Crystal & Symmetry & Functional & Density of states within about 0.2 eV of the Fermi level [states/eV per atom] & Mean Fermi velocity [10⁵ m/s] \\
\hline
MgZr2Al & P4/mmm, #123 & optPBE-vdW & 0.855 & 3.153 \\